Simulation summary

C₁₆H₂₈CuN₂O₂ (C2/c, #15)
functional: Hartree-Fock
remark: another spin order may be lower
magnetic moment per formula unit: 1.00 μB

SrFe2As2 (I4/mmm)
functional: PBE+D3
remark: in its own antiferromagnetic order
net magnetic moment: 0.00 μB per formula unit

C₅H₅CuN₃O₆ (C2/c, #15)
functional: r2SCAN+rVV10
total magnetic moment: 0.00 μB/formula unit

CaYNiH₅ (Ama2, #40)
functional: r2SCAN
M_tot per f.u.: 0.00 μ_B